{"compound": "La₈Ti₂Nb₂W₁₂O₅₁", "space_group": "P3̄, no. 147", "system": "wavelength: 633, thickness: 10", "method": "r²SCAN", "CIE a*": 42, "b* (yellowness/blueness)": -9, "CIE 1976 a,b chroma": 43, "flat-surface solar absorptance [%]": 47, "daylight transmittance at a film thickness of 10 nm [%]": 94, "width of the photon-energy interval showing hyperbolic behaviour [eV]": 0.00}
{"compound": "Zr₉Pt₁₁", "space_group": "I4/m, no. 87", "method": "r²SCAN", "CIE a*": 3, "plasma energy (minimum over polarisation directions) [eV]": 2.33, "plasma frequency anisotropy ωp,mid/ωp,max along the principal axes": 0.85, "⟨ε2^inter⟩ (λ = 800–2500 nm)": 45.1, "volume-normalized absorption cross-section of a small spherical particle in water, averaged over λ = 700–1350 nm [μm² per μm³]": 5.5, "volume-normalized absorption cross-section of a small spherical particle in water, averaged over λ = 400–700 nm [μm² per μm³]": 14.1}